HSE06 predicts that B on Si's site next to P on Si's site in 3C-SiC in F-43m has a pairing energy (Fermi energy at the valence band edge, energy cost of separating the pair) of 0.11 eV, a pairing energy (Fermi energy at mid-gap, energy cost of separating the pair) of 0.51 eV, a pairing energy (Fermi energy at the conduction band edge, energy cost of separating the pair) of 0.51 eV and a pairing energy (neutral pair from neutral constituents, energy cost of separating the pair) of 2.34 eV.
r2SCAN gives V4PtGa in Cmc21 a closest V–V contact distance of 2.51 Å, a distance between the nearest vanadium and platinum atoms of 2.61 Å and a distance between the nearest vanadium and gallium atoms of 2.63 Å.